DFT results

According to r2SCAN+rVV10, glassy SrO-doped SiO₂ (23 mol% SrO) (remark: a learned potential made the glass; the cells have voids) has a high-frequency dielectric constant ε∞ of 2.38 and an εs of 6.57. At the r2SCAN+rVV10 level, P4/mmm BaNb7O9(001) on Fm-3m ZrO2(111) shows a smallest cross-interface atomic separation of 2.16 Å and a dipole potential step across the interface of -0.41 eV. According to r2SCAN+U, Sr2FeScO5 in Cmc21 (at 300 K) has a cubic anharmonicity of the forces at classical thermal amplitudes as a percentage of the harmonic term of 16, a percentage of the inverse lifetime of heat-carrying phonons due to four-phonon collisions of 6 and a coherence contribution to lattice thermal conductivity in percent of 9. At the r2SCAN level, trigonal ThBi₂Ba₃O₉ in #164 shows a Re(ε) at 633 nm of 2.6 and an ε2 at 633 nm of 1.3. At the r2SCAN level, rhombohedral Cu₃MoTi₃ in #160 (external pressure of 1.5 GPa) shows an electronic density of states near the Fermi level (within about 0.2 eV) of 0.839 states/eV per atom. According to HSE06, YCo9Al2 in P4/mbm has a calculated band gap of 0.00 eV. According to r2SCAN+rVV10, monoclinic CuY₄TeSe₂ in #10 has a Vzz(Cu) of -4.02 ×10²¹ V/m², a ηQ(Cu) of 0.79, a Cu quadrupolar coupling magnitude of 21.4 MHz, a highest nuclear quadrupole resonance frequency of copper of 11.7 MHz, a Vzz(Te) of 3.86 ×10²¹ V/m² and a ηQ(Te) of 0.08. At the r2SCAN level, monoclinic Cu₂IrY₂ in #15 shows a bare Drude plasma energy of 2.79 eV, a minimum principal-axis bare plasma energy ħω_p,min of 2.19 eV, a lowest volume plasmon energy Ep of 13.34 eV, a solar absorptance at zero transmittance of 43 %, a T_vis of a 10 nm film of 25 % and a width of the photon-energy range with hyperbolic dispersion of 0.00 eV. At the r2SCAN+rVV10 level, Cs4HfTe4 in I-42m shows an energy above the convex hull of 32 meV per atom, a cohesive energy of 3.46 eV atom⁻¹, a calculated density of 4.52 g/cm3 and a formation energy with SOC of -1.252 eV atom⁻¹. According to r2SCAN, triclinic TaMn₂Se₄ in #2 has a local magnetic moment on Ta of 0.05 Bohr magnetons. According to r2SCAN, monoclinic In₂Pd₂Ca in #11 has a plasma frequency of 4.78 eV, an rms band velocity at the Fermi level of 6.73 ×10⁵ m/s, a ρλ of 15.0 ×10⁻¹⁶ Ω m², a minimum plasma frequency of 3.65 eV, an ωp,max of 5.60 eV and a ρ0λ along the best axis of 10.9 ×10⁻¹⁶ Ω m². At the r2SCAN level, orthorhombic Sn₄Au₄Ba₃ in #71 shows an avg. Bader charge (Ba) of 1.33 e, an avg. Bader charge (Au) of -1.02 e and an avg. Bader charge (Sn) of 0.02 e. According to r2SCAN, tetragonal Cu₈Ni₄Sr in #139 has a bulk modulus B0 of 129 GPa. At the r2SCAN+rVV10 level, monoclinic C₈H₁₀K₂O₁₀ in #14 shows a pressure derivative of the band gap of 0.4 meV/GPa, a calculated change in band gap per unit volumetric strain of -0.01 eV, a calculated direct-gap volume deformation potential aV of 0.03 eV and a modulus of hydrostatic compression of 24.8 GPa. At the HSE06 level, rhombohedral Ni₄MgO₈ in #166 shows a calculated minimum direct band gap of 2.52 eV. According to r2SCAN with HSE06 band edges, Eu_Bi in trigonal GaBiTeO₆ in #149 (at the chemical potential limit most favorable to the defect) (remark: further charges may be stable; Its formation energy is below zero at every Fermi level, so either the crystal takes up this defect in bulk, or a competing phase that would limit it isn't listed) has an E_form at the VBM (q = 0) of -0.13 eV, an E_form at the VBM (q = -1) of 2.24 eV, an E_form at the VBM (q = -2) of 5.58 eV and an E_form at the VBM (q = -3) of 8.07 eV. At the PET-MAD-S 1.6 (machine-learned potential) level, LaHf in Pm-3m shows a formation energy of 0.42 eV atom⁻¹. At the r2SCAN level, Bi_Se in triclinic HgCdC₄N₄Se₄ in #1 (substituted fraction x = 1/8) shows a unit cell dimension a of 4.737 Å, a cell length b of 8.906 Å, a c lattice constant of 8.592 Å, a mean shortest interatomic distance from the doping site of 2.285 Å and a relative change in mean atomic volume of 4.068 %. At the r2SCAN level, Cs4BaCa3F12 in Im-3m shows a me* (DOS) of 0.46 mₑ, a conduction band effective density of states Nc at room temperature of 7.9e+18 per cm³, a CB1–CB2 separation of 0.92 eV, a hole effective mass of 9.0 mₑ, a valence band DOS mass of 26 mₑ and a valence-band effective DOS at room temperature of 3.3e+21 per cm³. At the r2SCAN level, Ca3CuAl3Ge2 in P-62m shows a dip position in the reflection spectrum of 750 nm and a dip reflectance of 52 %. According to r2SCAN+rVV10, triclinic C₂₆H₂₄CoF₂N₈O₁₀ in #2 has a calculated band gap of 1.76 eV. At the PBEsol level, trigonal Li₂MoF₆ (lithium hexafluoromolybdate(IV)) in #149 ((0001) plane strained biaxially by -1.5%, remaining dimensions unchanged) shows a net magnetization of 0.22 μB/atom. According to r2SCAN with HSE06 band edges, Zr3Cu4Si2 on AlGaN2(000-1) (remark: this method failed its lab check) has a Schottky barrier height for electrons of 2.74 eV and a Schottky barrier height for holes of 1.45 eV. According to r2SCAN, orthorhombic ZnCuRuSc in #47 has a N(EF) of 0.20 per eV per atom.